Computed values

According to a fit to the RPA's screening (on r2SCAN's bands), orthorhombic K$_2$PdTe$_2$ (Immm) has a range-separation parameter μ of 1.12 Å⁻¹. According to a fit to the RPA's screening (on r2SCAN's bands), Mg3TeO6 (R-3) has a range-separation parameter μ of 1.42 Å⁻¹. According to a fit to the RPA's screening (on r2SCAN's bands), orthorhombic RbAgZrSeS$_2$ (Pnma) has a range-separation parameter μ of 1.23 Å⁻¹. According to a fit to the RPA's screening (on r2SCAN's bands), orthorhombic Bi$_2$SiO$_5$ (Cmc2$_1$) has a range-separation parameter μ of 1.34 Å⁻¹.